Simulation summary

Compound  Space group  Method  Result
Al₅LiO₈  Pmna, orthorhombic  PBEsol  volume of the conventional unit cell 248.4 Å³; number of formula units Z 2; volume per atom 8.873 Å³
B1 TiC  -  optB86b-vdW  volume of the unit cell 80.53 Å³; number of atoms in the cell 8; volume per atom 10.07 Å³